We ran r2SCAN meta-GGA on the V-Cr-Ni compound V2CrNi in #123 and found that its reflectance trough wavelength is 600 nm and its dip reflectance is 51 %.